First-principles data

Calculations on alpha-LiGaO2 (space group R-3m) with rev-vdW-DF2 yield a cell volume V (hexagonal axes) of 109.6 Å³ and a number of formula units Z of 3.
With PBE+D3(BJ), we obtain for Mg2AsBr (space group R3m) a cell volume V (hexagonal axes, Z = 3) of 335.0 Å³.
Calculations on Ag16Mg7TeO32 (space group I-4) with GGA-PBEsol yield a cell volume V of 1286 Å³ and a number of formula units Z of 2.
With r²SCAN, we obtain for Mg9InSi2 (space group P4/mmm) a cell volume V (Z = 1) of 240.0 Å³.
Calculations on Ge3Si (space group P21/m) with r²SCAN yield a cell volume V of 176.4 Å³ and a number of formula units Z of 2.
With r²SCAN+rVV10, we obtain for C30H30O6S2 (space group C2) a cell volume V (Z = 2) of 1268 Å³.
Calculations on ordered Cd0.5Zn0.5Te (space group P3m1) with GGA-PBEsol yield a cell volume V (4 atoms) of 124.3 Å³ and a volume per atom of 31.08 Å³.
With r²SCAN, we obtain for Zn2Sn2P3Sb (space group P1) a cell volume V of 196.5 Å³ and a number of formula units Z of 1.
Calculations on NbPd6Sb (space group P4/mmm) with r²SCAN+SOC yield a cell volume V (8 atoms) of 126.4 Å³ and a volume per atom of 15.79 Å³.
With PET-MAD-S 1.6 (machine-learned potential), we obtain for AgAuCuVTe4 (space group P222) a cell volume V of 236.5 Å³ and a number of formula units Z of 1.
Calculations on ordered Hf0.5Ti0.5NiW (space group Imm2) with HSE03 yield a cell volume V of 184.5 Å³ and a number of atoms in the cell of 12.
Calculations on Bi2AlI5 (space group C2/m) with r²SCAN+D4 yield a cell volume V of 1372 Å³, a number of atoms in the cell of 32 and a volume per atom of 42.87 Å³.
Calculations on CaLi4P2 (space group R-3m) with PET-MAD-S 1.6 (machine-learned potential) yield a cell volume V (hexagonal axes) of 349.3 Å³ and a number of formula units Z of 3.
With GGA-PBEsol, we obtain for ordered Si4Sn2.5Ge0.5C (space group I-42m) a cell volume V (32 atoms) of 676.5 Å³ and a volume per atom of 21.14 Å³.
With r²SCAN, we obtain for RbCa2GaO4 (space group Cmcm) a cell volume V of 484.8 Å³ and a number of formula units Z of 4.
With PBE+D3(BJ), we obtain for hexagonal zinc monoselenide a cell volume V (Z = 2) of 91.49 Å³ and a volume per atom of 22.87 Å³.
Calculations on lithium hexatitanate (space group C2/m) with r²SCAN+rVV10 yield a cell volume V (Z = 2) of 517.0 Å³ and a volume per atom of 12.31 Å³.
With r²SCAN, we obtain for LaCuO2 (space group Pa-3) a cell volume V of 237.8 Å³ and a number of formula units Z of 4.
Calculations on MoAlO2 (space group R-3m) with mBEEF yield a cell volume V (hexagonal axes) of 130.8 Å³ and a number of atoms in the cell of 12.
With r²SCAN, we obtain for LiZnSbO4 (space group C2/m) a cell volume V of 296.5 Å³, a number of formula units Z of 4 and a volume per atom of 10.59 Å³.
With GGA-PBE, we obtain for lithium gallium disulfide (space group R3m) a cell volume V (hexagonal axes, 12 atoms) of 219.2 Å³.
With HSE, we obtain for La2InTe (space group P4/mmm) a cell volume V (Z = 1) of 138.5 Å³.
Calculations on SiC (space group C2/m) with r²SCAN yield a cell volume V (Z = 8) of 173.1 Å³.
With GGA-PBEsol, we obtain for Mg4Se3S (space group Pm-3m) a cell volume V of 156.1 Å³ and a number of atoms in the cell of 8.
With r²SCAN, we obtain for BeB7 (space group Ima2) a cell volume V (Z = 8) of 479.4 Å³ and a volume per atom of 7.490 Å³.
With r²SCAN, we obtain for CsLiSnAs2 (space group I-4m2) a cell volume V of 284.8 Å³ and a number of atoms in the cell of 10.
Calculations on K5Sr2O2 (space group P4/mmm) with BEEF-vdW yield a cell volume V of 1355 Å³ and a number of formula units Z of 3.
With r²SCAN+rVV10, we obtain for CaAl2O(BO3)2 (space group R32) a cell volume V (hexagonal axes, Z = 3) of 468.0 Å³.
With HSE, we obtain for AgAlSi3O8 (space group P-1) a cell volume V of 345.8 Å³, a number of formula units Z of 2 and a volume per atom of 13.30 Å³.
With r²SCAN, we obtain for PrLuO3 perovskite a cell volume V of 288.6 Å³, a number of atoms in the cell of 20 and a volume per atom of 14.43 Å³.
With rSCAN, we obtain for CsYNi4As4 (space group C2/m) a cell volume V (20 atoms) of 415.1 Å³ and a volume per atom of 20.75 Å³.
Calculations on Ti3Sn (space group I4/mmm) with GGA-PBEsol yield a cell volume V of 139.6 Å³ and a number of formula units Z of 2.